1. Pb2RbAsBr2 [P-6m2, #187]: r²SCAN unit cell volume 202.4 Å³, number of formula units Z 1, volume per atom 33.74 Å³
2. Al2CuAg [R3m, #160]: EAM (force field) (remark: doubtful: it relaxed to a cell whose proportions differ from the given one's by over 8%) unit-cell volume (hexagonal axes, 12 atoms) 188.3 Å³
3. MgCa8Sr2 [P4/mmm, #123]: r²SCAN conventional cell volume (Z = 1) 495.0 Å³
4. In3Hf4C2Cl2 [P-3m1, #164]: r2SCAN+rVV10 volume of the unit cell (11 atoms) 205.5 Å³
5. Ge3ZrO8 [P-42m, #111]: SCAN+rVV10 cell volume 120.8 Å³, number of formula units Z 1
6. Mg3CaH4P4 [P2, #3]: GGA-PBEsol volume of the conventional unit cell (Z = 1) 205.5 Å³
7. lithium disilicate [Pbcn, #60]: r²SCAN volume of the unit cell 396.7 Å³, number of atoms in the cell 36, volume per atom 11.02 Å³
8. Ac4Pt3 [I-43d]: r²SCAN unit-cell volume 856.2 Å³, number of formula units Z 4
9. TaPt2Cu [Pmmm]: GGA-PBEsol conventional cell volume (Z = 1) 58.58 Å³
10. PdCoB2 [Pmc21, #26]: SevenNet-l3i5 (machine-learned potential) unit-cell volume (Z = 2) 74.64 Å³
11. zinc-blende SiGe: LDA cell volume 167.5 Å³, number of formula units Z 4
12. AlLiTeSe [Pna21, #33]: r2SCAN+rVV10 unit cell volume 420.8 Å³, number of atoms in the cell 16
13. GaIn3PAs3 [Amm2, #38]: GGA-PBEsol unit-cell volume (16 atoms) 417.1 Å³
14. NbHfGaO6 [I-4, #82]: r²SCAN conventional cell volume 823.7 Å³, number of formula units Z 8
15. ScYLa2O6 [Cm, #8]: MACE-MPA-0+D3(BJ) (machine-learned potential) cell volume V (20 atoms) 289.0 Å³, volume per atom 14.45 Å³
16. Mn2AlGa2 [Cmmm]: GGA-PBE volume of the unit cell 144.5 Å³, number of atoms in the cell 10